First-principles data

compound  space group  method  result
Ga8Se3S5  Cm  rev-vdW-DF2  cell volume V 736.9 Å³; number of formula units Z 2; volume per atom 23.03 Å³
PdBr2 (palladium(II) bromide)  #205  HSE06  cell volume V (12 atoms) 269.1 Å³
intermetallic Zr2MnRh  #65  r²SCAN  conventional cell volume (16 atoms) 269.2 Å³
RbLi2CuSe2  I4mm  PBEsol+D3  unit cell volume 284.3 Å³; number of formula units Z 2